Computed values

HfZr5C3N3 (P3m1, no. 156) | AM05 | electronic DOS in a window of about ±0.4 eV centered on the Fermi energy 0.259 states/eV per atom
KNaLi2Ti2Cr2Se8 (C2/m) | WC | electronic DOS in a window of about ±0.4 eV centered on the Fermi energy 0.390 states/eV per atom | spin polarization P close to the Fermi level 90.86 % | highest spin magnetic moment among all atomic sites 3.362 Bohr magnetons